DFT results

When LaSbOTe2 [P4/nmm] is calculated with r²SCAN+rVV10, the layer-to-layer distance in the crystal is 15.55 Å and the shortest interlayer contact is 3.67 Å.